First-principles data

r²SCAN gives YRhB2 (No. 62) a density of 7.06 g/cm³, an energy above competing phases of -32 meV/atom, a cohesive energy of 6.26 eV/atom and a states at Fermi level of 0.09 per eV per atom.
GGA-PBE predicts that TiBe2Si2 (No. 139) has a density of 3.19 g/cm³, an energy above competing phases of 306 meV/atom, a cohesive energy of 4.41 eV/atom and a states at Fermi level of 0.44 per eV per atom.
r²SCAN gives LaCeSb (I4/mmm) a density of 6.99 g/cm³, an energy above competing phases of -37 meV/atom, a cohesive energy of 4.55 eV/atom and a states at Fermi level of 0.77 per eV per atom.
r²SCAN predicts that Zr3V3Si2B (P-62m) has a density of 5.80 g/cm³, an energy above competing phases of 104 meV/atom, a cohesive energy of 5.84 eV/atom and a states at Fermi level of 0.49 per eV per atom.
r²SCAN+rVV10 gives NeSn2O2 (No. 139) a density of 4.52 g/cm³ and a cohesive energy of 3.61 eV/atom.
GGA-PBE predicts that HgF3 (No. 221) has a density of 5.34 g/cm³, an energy above competing phases of -62 meV/atom, a cohesive energy of 2.02 eV/atom and a states at Fermi level of 0.26 per eV per atom.
GGA-PBE gives Zr4Zn3Ga11 (No. 47) a density of 7.00 g/cm³, an energy above competing phases of 21 meV/atom, a cohesive energy of 3.58 eV/atom and a states at Fermi level of 0.31 per eV per atom.
r²SCAN predicts that Ti2NbMoCu2 (Pmma) has a density of 7.63 g/cm³, a cohesive energy of 4.98 eV/atom and a states at Fermi level of 0.719 per eV per atom.
r²SCAN+rVV10 gives TlAgCd2Se4 (No. 121) a density of 6.20 g/cm³, an energy above competing phases of 20 meV/atom and a cohesive energy of 2.84 eV/atom.
r²SCAN predicts that NbMnBe (No. 63) has a density of 6.70 g/cm³, an energy above competing phases of 11 meV/atom, a cohesive energy of 4.61 eV/atom and a states at Fermi level of 0.61 per eV per atom.
r²SCAN predicts that LaY2Ge6 (No. 74) has a density of 6.26 g/cm³, an energy above competing phases of 51 meV/atom, a cohesive energy of 4.60 eV/atom and a states at Fermi level of 0.39 per eV per atom.
optB86b-vdW gives NbSe2Cl2 (No. 12) a density of 4.59 g/cm³ and an energy above competing phases of -4 meV/atom.
r²SCAN gives SrGdCrO4 (No. 12) a density of 6.70 g/cm³, an energy above competing phases of 3 meV/atom and a cohesive energy of 6.06 eV/atom.
r²SCAN+rVV10 gives Bi7Ni2I4 (No. 12) a density of 7.65 g/cm³, an energy above competing phases of 30 meV/atom, a cohesive energy of 2.76 eV/atom and a states at Fermi level of 0.22 per eV per atom.
GGA-PBEsol gives L12 LaPd3 (Pm-3m) (-3.6% biaxial strain in the (001) plane) a density of 11.02 g/cm³, a mean distance to the nearest neighbour of 2.829 Å, a shortest distance from Pd to its first shell of neighbours of 2.829 Å, a longest distance from Pd to its first shell of neighbours of 2.941 Å and a strain normal to the (001) plane of 3.850 %.
GGA-PBEsol gives SrSmO(BO3) (No. 155) a density of 5.41 g/cm³.